{"formula": "Ru2Al intermetallic", "sg": "Cmcm", "xc": "r2SCAN", "remark": "metallic, and in good metals electrons carry most of the heat", "B/G": 1.80, "longitudinal wave velocity [km/s]": 6.84, "sound velocity v_T (shear mode) [km/s]": 3.87, "Debye velocity [km/s]": 4.30, "Debye temperature T_D [K]": 539, "amorphous limit of the lattice thermal conductivity [W/m·K]": 1.4}
{"formula": "KLiBaZnF6", "sg": "F-43m", "xc": "r2SCAN", "energy above hull (E_hull) [meV per atom]": 0.0, "cohesive energy of the solid [eV/atom]": 4.44, "density [g/cm3]": 4.62}
{"formula": "Sc2SnN3 (scandium tin nitride)", "sg": "Immm", "xc": "PBEsol", "wavenumber of the lowest-lying optical phonon at the Brillouin zone centre (negative if imaginary) [cm⁻¹]": 88.31}
{"formula": "Sr2AuZnSn2", "sg": "P-6m2", "xc": "r2SCAN", "ρλ along the worst axis [×10⁻¹⁶ Ω m²]": 92.3}